When As₃BaLa₃S [P2/m] is calculated with DFT-r2SCAN, the density ρ is 5.51 g/cm³, the energy above the convex hull of competing phases is 11 meV/atom and the energy of cohesion is 5.15 eV atom⁻¹. We ran r2SCAN+rVV10 on SiAsTe glass (atomic ratio Si:As:Te = 29:40:31) (remark: a learned potential made the glass) and found that its density ρ is 4.447 g/cm³, its Young's modulus (Y) is 30.1 GPa, its mean coordination number (MCN) is 2.99, its average bond length is 2.486 angstrom and its formation energy is 0.0564 eV atom⁻¹. We ran DFT-r2SCAN on AuSbZr [Pnma] and found that its density ρ is 10.54 g/cm³, its mean nearest-neighbour (NN) spacing is 2.841 angstrom, its lattice parameter along the a axis is 6.773 angstrom, its lattice constant b is 4.063 angstrom, its unit cell dimension c is 9.383 angstrom and its average distance from the Sb site to its 10 nearest neighbors is 3.079 angstrom. We ran r2SCAN+rVV10 on amorphous Si58Al42 oxynitride with 41% N (remark: a learned potential made the glass) and found that its density ρ is 2.862 g/cm³, its Young's modulus (Y) is 160.160 GPa, its average cation coordination number is 4.167, its average bond length is 1.756 angstrom and its formation energy is -2.207 eV atom⁻¹. We ran DFT-r2SCAN on Li₈Sr [I4/mmm] and found that its density ρ is 1.03 g/cm³, its energy above the convex hull of competing phases is 46 meV/atom, its energy of cohesion is 1.56 eV atom⁻¹ and its D(EF) is 0.55 per eV per atom. We ran DFT-r2SCAN on InNiSc [Pmma] and found that its density ρ is 6.81 g/cm³, its energy above the convex hull of competing phases is 0 meV/atom, its energy of cohesion is 4.22 eV atom⁻¹ and its D(EF) is 0.72 per eV per atom. When H₄In₃S₄Tl [P1] is calculated with rVV10, the density ρ is 4.122 g/cm³, the mean nearest-neighbour (NN) spacing is 1.957 angstrom, the lattice parameter along the a axis is 3.971 angstrom, the lattice constant b is 6.878 angstrom, the unit cell dimension c is 10.72 angstrom and the average distance d_avg from In to the 4 nearest atoms is 2.634 angstrom. When CuCdPt2O6 [Cmmm] is calculated with r2SCAN+rVV10, the density ρ is 9.71 g/cm³, the energy above the convex hull of competing phases is -30 meV/atom and the energy of cohesion is 4.37 eV atom⁻¹.